Cr$_{5}$CoIr$_{6}$ in Immm, No. 71 by r2SCAN → N(E$_{F}$) with SOC 0.79 per eV per atom, binding energy per atom relative to free atoms (SOC included) 5.25 eV/atom
Mg$_{2}$Ni$_{3}$Sn in P6$_{3}$/mmc, No. 194 by r2SCAN → nearest-neighbour spacing d(Ni–Ni) 2.37 Å, minimum nickel–tin bond distance d$_{min}$ 2.53 Å, nearest-neighbour spacing d(Mg–Mg) 2.86 Å